Compound & Functional & Computed G0W0+SOC band-gap mismatch relative to a target of 0.8 eV [eV] \\
\hline
PbFCl-type zirconium oxide sulfide & derived from G0W0@r2SCAN (with r2SCAN's spin-orbit coupling added) & 1.01 \\